rock-salt TaC by DFT-PBEsol -> total magnetic moment per formula unit 0.00 μB
CrMn2GaN (P4/mmm) by DFT (LDA) (remark: other calculations of this phase find no net moment) -> total magnetic moment per formula unit 2.03 μB
BaThF6 (P-6m2) by DFT-HSE06 -> total magnetic moment per formula unit 0.00 μB
LaZrSn (P4/nmm, no. 129) by DFT-PBE -> total magnetic moment per formula unit 0.43 μB
Ta₄CoC₂ (P6₃/mmc, no. 194) by DFT-r2SCAN -> total magnetic moment per formula unit 0.00 μB
CoAl₃ (Pnma, no. 62) by DFT-r2SCAN -> total magnetic moment per formula unit 0.00 μB
Li₅Al₃Si₂P₂ (P4₂/nmc, no. 137) by DFT-HSE06 -> total magnetic moment per formula unit 0.00 μB
K₂VBr₆ (Fm3̄m, no. 225) by DFT-r2SCAN (remark: another spin order may be lower) -> total magnetic moment per formula unit 1.00 μB
MgMo₅Zn₄Al₁₀ (I4/m, no. 87) by DFT-r2SCAN -> total magnetic moment per formula unit 0.00 μB
Cu₆Au₃BeZn₅ (Imm2, no. 44) by DFT-r2SCAN -> total magnetic moment per formula unit 0.00 μB
LiHfON (P4/mmm, no. 123) by DFT-HSE06 -> total magnetic moment per formula unit 0.00 μB
BaSrCaRuO₆ (F4̄3m, no. 216) by LDA (VWN) (remark: not the ground state) -> total magnetic moment per formula unit 1.39 μB
TiAl3-type VPt₃ by DFT-PBE (remark: other calculations of this phase find no net moment) -> total magnetic moment per formula unit 0.58 μB
ZnMoF₆ (R3̄, no. 148) by r2SCAN+U -> total magnetic moment per formula unit 2.0 μB
Fr6AlSb3 (P21/m) by r2SCAN+rVV10 -> total magnetic moment per formula unit 0.00 μB
Li3TbBi2 (P-3m1) by DFT-r2SCAN (remark: other calculations of this phase find no net moment) -> total magnetic moment per formula unit 5.95 μB
MgPd₃B (Pm3̄m, no. 221) by DFT-r2SCAN -> total magnetic moment per formula unit 0.00 μB
LaAl7V6O18 (R-3) by DFT-HSE06 -> total magnetic moment per formula unit 0.00 μB
FeCoIn (I4mm, no. 107) by WC (remark: another spin order may be lower) -> total magnetic moment per formula unit 3.93 μB
anti-K2NiF4-type K₄OBr₂ by DFT-r2SCAN -> total magnetic moment per formula unit 0.00 μB
Sm₃Hg₅Cd (P6₃/mcm, no. 193) by DFT-r2SCAN (remark: 4f moments left out) -> total magnetic moment per formula unit 0.00 μB
PtAu(SO₄)₂ (C2/m, no. 12) by DFT-r2SCAN -> total magnetic moment per formula unit 0.00 μB
DyPtPb (F4̄3m, no. 216) by DFT-PBEsol (remark: not the ground state) -> total magnetic moment per formula unit 4.94 μB
β-Zr₂N₂S by DFT-r2SCAN -> total magnetic moment per formula unit 0.00 μB
Mo₂SiSe₄S₂ (Pc, no. 7) by DFT-r2SCAN -> total magnetic moment per formula unit 0.00 μB
MgMnScO₄ (P31m, no. 157) by r2SCAN+U (remark: the magnetic order is undecided) -> total magnetic moment per formula unit 1.3 μB
Li₂ZnSiO₄ (Pc, no. 7) by DFT-HSE06 -> total magnetic moment per formula unit 0.00 μB
Cr2Rh3 (I4/mmm) by DFT-r2SCAN -> total magnetic moment per formula unit 0.00 μB
MnSe (P6₃mc, no. 186) by DFT-r2SCAN (remark: not the ground state) -> total magnetic moment per formula unit 5.0 μB
Mg₃Ga₈Se₉S₆ (P1, no. 1) by DFT-r2SCAN -> total magnetic moment per formula unit 0.00 μB
Cs2Nd2(SeO3)(TeO3)I4 (P1) by DFT-HSE06 (remark: 4f moments left out) -> total magnetic moment per formula unit 0.00 μB
Y₂Ti₃Ni (R3̄m, no. 166) by DFT-r2SCAN (remark: the magnetic order is undecided) -> total magnetic moment per formula unit 1.96 μB